| Formula | Symmetry | Case | Functional | Remark | Result |
|---|---|---|---|---|---|
| Cu<sub>4</sub>Tl<sub>3</sub>NaTe<sub>2</sub>O<sub>12</sub> | C2/m | substitutional silver on the copper site, 1 of 8 replaced | PBE0 | not the ground state | calculated widest gap near the Fermi level 2.643 eV; calculated gap between filled and empty levels 2.643 eV; largest spin moment on one atom 0.743 μB |
| Na4RuH6 | R-3c | Mn substituting for Ru, 1 in 4 | LDA | - | calculated widest gap near the Fermi level 0.685 eV; calculated gap between filled and empty levels 0.000 eV |